DFT results

[DFT-r2SCAN] SnSi6C2Ge5 in R3m, at 4.5 GPa: ΔV/V = -4.263 %